Calculated properties

Formula	Space group	Functional	Result
Na₂CaMnF₆	R3	HSE06	calculated least direct gap 5.29 eV
ZnGe5As2	P-4m2	HSE06	calculated least direct gap 0.10 eV; density 5.25 g/cm³; energy above competing phases 18 meV/atom